- Ca2Ge7O16 [P-4b2, No. 117], n-type conduction: HSE06 + spin-orbit coupling Seebeck coefficient α for a doping density of 1e+18/cm³ at 600 K -460 μV K⁻¹, Seebeck coefficient α for a doping density of 1e+19/cm³ at 600 K -266 μV K⁻¹, Seebeck coefficient α for a doping density of 1e+20/cm³ at 600 K -104 μV K⁻¹
- face-centered cubic Ag(111)/monoclinic La2SiO5(100): r2SCAN+rVV10 (remark: this method failed a lab check: work of separation) interface separation energy 0.748 J/m²
- Ag3Zn5 [Cmmm]: r2SCAN DOS at the Fermi level 0.22 per eV per atom
- Al5Zn3 [P-1, No. 2]: r2SCAN average QTAIM atomic volume of Zn 18.2 Å³, average QTAIM atomic volume of Al 14.7 Å³